DFT results

crystal, symmetry, theory, remark, net moment [μB/formula unit]
monoclinic gadolinium pyrosilicate (Gd2Si2O7), "C2/m, #12", PBEsol+SOC, other calculations of this phase find no net moment, 13.91
rhombohedral CsKO24Ti4V6, "R-3, #148", r2SCAN+U, -, 0.00
hexagonal F6LuNaPb, "P-62c, #190", PBE0, -, 0.00
monoclinic rubidium tungstate (Rb2WO4), "C2/m, #12", DFT-HSE06, -, 0.00
monoclinic CaNiSr, "P21/m, #11", r2SCAN+rVV10, -, 0.00
AgCoSe2, I-42d, DFT-PBEsol, -, 0.00
orthorhombic Mn5Rh6Zn, "Immm, #71", DFT-r2SCAN, -, 0.00
orthorhombic CsKTe3, "Pmmm, #47", DFT-PBE, -, 0.00
monoclinic Ce3Cs2S6, "C2/m, #12", r2SCAN+rVV10, -, 2.00
orthorhombic As6BaLa7S2, "Pmmm, #47", r2SCAN+rVV10, -, 0.00
tetragonal FeGe2LaNi, "I-4m2, #119", DFT-r2SCAN, -, 0.00
orthorhombic CaMgO6V2, "Cmcm, #63", DFT-r2SCAN, -, 0.00
monoclinic nickel metavanadate (NiV2O6), "C2/c, #15", r2SCAN+U, -, 2.00
LiBiO2, Ibam, r2SCAN+D4, -, 0.00
YFe2B2, I4/mmm, DFT-r2SCAN, the magnetic order is undecided, 2.97
cubic yttrium orthoferrite (YFeO3), "Pm-3m, #221", DFT-PBE, another spin order may be lower, 2.57
tetragonal Mo7Ti, "P4/mmm, #123", DFT-r2SCAN, -, 0.00
orthorhombic Ba3InZn, "Cmcm, #63", r2SCAN+rVV10, -, 0.00
tetragonal CoCu, "I41/amd, #141", vdW-DF-cx, another spin order may be lower, 1.61
YbAs, Fm-3m, RPBE, -, 0.00
orthorhombic Ru5Sc6Sn, "Immm, #71", DFT-r2SCAN, -, 0.00
La3TiAl2O9, P4/mmm, SCAN, another spin order may be lower, 0.76
orthorhombic CrInO3, "Pnma, #62", r2SCAN+U, -, 0.00
orthorhombic BBiO3Ra3, "Pmn21, #31", r2SCAN+rVV10, -, 0.00